L21 LaAg<sub>2</sub>In
functional: r2SCAN meta-GGA
calculated bandgap energy: 0.00 eV

C<sub>14</sub>H<sub>12</sub>CuN<sub>4</sub>O<sub>4</sub> [C2/c, monoclinic]
functional: r²SCAN+rVV10
shear modulus G: 9.9 GPa
elastic modulus: 25.7 GPa
Poisson's ratio: 0.30
ρ: 1.77 g cm⁻³
bulk modulus −V(∂P/∂V): 18.0 GPa
elastic anisotropy index Aᵁ: 7.5

ZrTi<sub>2</sub>Ni<sub>2</sub>Pd<sub>2</sub>As<sub>4</sub> [Pm, monoclinic]
functional: r2SCAN meta-GGA
DOS at the Fermi level: 0.19 per eV per atom

Ni<sub>2</sub>CuIn [Pmmn, orthorhombic]
functional: r2SCAN meta-GGA
average volume per atom: 12.9 Å3/atom

C<sub>13</sub>H<sub>11</sub>BrN<sub>2</sub>O [P-1, triclinic]
functional: HSE06 hybrid DFT
calculated direct gap E<sub>g</sub>^dir: 3.65 eV
calculated band gap with SOC: 3.53 eV

MnTaO<sub>4</sub> [P2/c, monoclinic]
functional: r²SCAN+U
maximum local spin magnetic moment μ<sub>spin</sub> within a sphere: 3.32 Bohr magnetons

CuPtSbS<sub>3</sub> [P2<sub>1</sub>2<sub>1</sub>2<sub>1</sub>, orthorhombic]
functional: r2SCAN meta-GGA
shortest Cu–S distance: 2.26 Å
shortest Pt–S distance: 2.32 Å
shortest Sb–S distance: 2.56 Å

MnCo3Ga2 [Cmmm]
functional: r2SCAN meta-GGA
DOS at the Fermi level: 0.44 per eV per atom

silver monofluorophosphate (Ag<sub>2</sub>PO<sub>3</sub>F) [C2/c, monoclinic], chlorine dopant on an oxygen site, site (0.15, 0.15, 0.11), multiplicity 8, Wyckoff letter f
functional: HSE06 hybrid DFT
ε(+/-) − E<sub>v</sub>: 2.18 eV
E<sub>c</sub> − ε(+/-): 0.49 eV

Fm-3m ZrN(100) on P63mc GaN(10-10)
functional: r²SCAN+rVV10
remark: this method failed a lab check: work of separation
work of separation W<sub>sep</sub>: 2.27 J/m^2

antiperovskite Ce<sub>3</sub>InC
functional: r2SCAN meta-GGA
lightness (L*): 75
CIELAB a* (+ red, − green): 0.00
b* (CIELAB color): 8
C* (CIELAB color): 8

Cr<sub>2</sub>Ge<sub>3</sub>O<sub>10</sub> [Cm, monoclinic]
functional: r²SCAN+U+rVV10
shear modulus G: 132 GPa
elastic modulus: 339 GPa

CuAu-ordered InAlAs2 [P-4m2], As on In's site
functional: r²SCAN+rVV10 with HSE06 band edges
remark: further charges may be stable
ε(2+/+) − E<sub>v</sub>: 0.29 eV
E<sub>c</sub> − ε(2+/+): 1.24 eV
ε(+/0) − E<sub>v</sub>: 0.71 eV
donor ionization energy (+/0): 0.82 eV

Sr2PtP2 [C2/m]
functional: r2SCAN meta-GGA
calculated band gap with SOC: 0.00 eV

Sc<sub>2</sub>CoNi<sub>3</sub> [R-3m, rhombohedral]
functional: r2SCAN meta-GGA
mean Sc Bader volume: 10.7 Å3
mean Co Bader volume: 14.8 Å3
mean Ni Bader volume: 14.9 Å3

YPtSi [Pnma]
functional: r2SCAN meta-GGA
reflectivity (450 nm): 40 %
reflectivity (550 nm): 43 %
reflectivity (633 nm): 44 %
reflectivity (650 nm): 44 %

GdGeO [C2/m]
functional: DFT (PBEsol)
mean distance between the germanium site and the 3 closest atoms: 2.483 Å

CoCu<sub>3</sub> [Pm-3m, cubic]
functional: r2SCAN meta-GGA
incompressibility: 161 GPa

HfNi<sub>14</sub>Si [P4/mmm, tetragonal]
functional: r2SCAN meta-GGA
ρ: 9.66 g cm⁻³
E<sub>compound</sub> − E<sub>competing</sub> phases: 81 meV/atom
cohesion energy: 4.91 eV/atom
DOS at E<sub>F</sub>: 1.21 per eV per atom

manganese(III) hydrogen pyrophosphate (MnHP<sub>2</sub>O<sub>7</sub>) [P2<sub>1</sub>/c, monoclinic]
functional: HSE06 hybrid DFT
calculated direct gap E<sub>g</sub>^dir: 3.76 eV

Ir<sub>2</sub>TaSi [Cmcm, orthorhombic]
functional: r2SCAN meta-GGA
Ta quadrupolar coupling magnitude: 181 MHz
position of the highest-frequency peak in the tantalum NQR spectrum: 38.0 MHz
EFG tensor eigenvalue V<sub>zz</sub> for Si: -0.64 ×10²¹ V/m²

VRu2HfN4 [P3m1]
functional: PET-OMat-S (machine-learned potential)
average volume per atom: 10.5 Å3/atom

PdCu<sub>6</sub>Au [P4/mmm, tetragonal]
functional: r2SCAN meta-GGA
ħω_p (intraband, unscreened): 6.59 eV
minimum unscreened ħω_p over polarizations: 6.44 eV
negative of the ratio of the real to the imaginary part of the permittivity at 633 nm: 1.0
solar absorptance of an opaque sample: 27 %
visible light transmission (VLT) through a 10 nm film: 33 %
width of the hyperbolic frequency range: 0.00 eV

Pt<sub>7</sub>Ga<sub>2</sub>Sn [I4/mmm, tetragonal]
functional: r2SCAN meta-GGA
average volume per atom: 16.4 Å3/atom